Computed values

Hf2N2Se (P6_3/mmc), H_i
functional: HSE06
ε(+1/−1) − E_v: 1.04 eV
E_c − ε(+1/−1): 0.43 eV